Calculated properties

r2SCAN predicts that BaSiTeO₆ in P312 has a strongest infrared line of 559 cm-1, a strongest infrared line's intensity of 2987 km/mol, a total infrared intensity of 6083 km/mol and a highest polar longitudinal frequency of 815 cm-1. r2SCAN and HSE06 gives Gd₂W₄O₁₅ in P2₁/c a strongest infrared line of 807 cm-1, a strongest infrared line's intensity of 3261 km/mol, a total infrared intensity of 17061 km/mol and a highest polar longitudinal frequency of 1013 cm-1. r2SCAN predicts that ZrPtGe in F-43m has a strongest infrared line of 211 cm-1, a strongest infrared line's intensity of 276 km/mol, a total infrared intensity of 472 km/mol and a highest polar longitudinal frequency of 225 cm-1. r2SCAN+rVV10 and r2SCAN predicts that Cu₂In₂Te₃S in C2 has a strongest infrared line of 277 cm-1, a strongest infrared line's intensity of 350 km/mol, a total infrared intensity of 1311 km/mol and a highest polar longitudinal frequency of 297 cm-1. r2SCAN predicts that open-framework Si (Si24) in Cmcm has a strongest infrared line of 304 cm-1, a strongest infrared line's intensity of 12.1 km/mol, a total infrared intensity of 16.3 km/mol and a highest polar longitudinal frequency of 536 cm-1. Measurements on Si (Fd-3m) find a zone-centre LO phonon of 15.5 THz (degenerate LO and TO at zone centre). r2SCAN+U and HSE06 gives CoGe(BO3)2 in R-3 a strongest infrared line of 1248 cm-1, a strongest infrared line's intensity of 5198 km/mol, a total infrared intensity of 8468 km/mol and a highest polar longitudinal frequency of 1421 cm-1. r2SCAN gives MgGaRhO₄ in Imma a strongest infrared line of 543 cm-1, a strongest infrared line's intensity of 788 km/mol, a total infrared intensity of 4083 km/mol and a highest polar longitudinal frequency of 739 cm-1. r2SCAN+U and HSE06 predicts that YFeF₅ in C2/c has a strongest infrared line of 481 cm-1, a strongest infrared line's intensity of 656 km/mol, a total infrared intensity of 2042 km/mol and a highest polar longitudinal frequency of 630 cm-1. r2SCAN+U and HSE06 gives MnSiO3 in Pbcn a strongest infrared line of 923 cm-1, a strongest infrared line's intensity of 543 km/mol, a total infrared intensity of 3605 km/mol and a highest polar longitudinal frequency of 1110 cm-1. r2SCAN+U and HSE06 predicts that NaCoPO4 in P21/c has a strongest infrared line of 1031 cm-1, a strongest infrared line's intensity of 956 km/mol, a total infrared intensity of 3866 km/mol and a highest polar longitudinal frequency of 1156 cm-1. r2SCAN predicts that Al₃O₃(PO₄) in R3m has a strongest infrared line of 1193 cm-1, a strongest infrared line's intensity of 1843 km/mol, a total infrared intensity of 8836 km/mol and a highest polar longitudinal frequency of 1275 cm-1. r2SCAN gives Y₂HfO₅ in Cmcm a strongest infrared line of 406 cm-1, a strongest infrared line's intensity of 2103 km/mol, a total infrared intensity of 7379 km/mol and a highest polar longitudinal frequency of 771 cm-1. r2SCAN+rVV10 and r2SCAN gives NaLaSe₂ in R3̄m a strongest infrared line of 137 cm-1, a strongest infrared line's intensity of 666 km/mol, a total infrared intensity of 980 km/mol and a highest polar longitudinal frequency of 218 cm-1. r2SCAN predicts that BiF₃ in Pnma has a strongest infrared line of 95 cm-1, a strongest infrared line's intensity of 636 km/mol, a total infrared intensity of 1931 km/mol and a highest polar longitudinal frequency of 475 cm-1. r2SCAN+rVV10 and r2SCAN predicts that Ce(IO₃)₄ in P4₂/n has a strongest infrared line of 673 cm-1, a strongest infrared line's intensity of 3994 km/mol, a total infrared intensity of 13813 km/mol and a highest polar longitudinal frequency of 830 cm-1. r2SCAN+U and HSE06 predicts that CsV(SO₄)₂ in P3̄ has a strongest infrared line of 1025 cm-1, a strongest infrared line's intensity of 5621 km/mol, a total infrared intensity of 9932 km/mol and a highest polar longitudinal frequency of 1273 cm-1.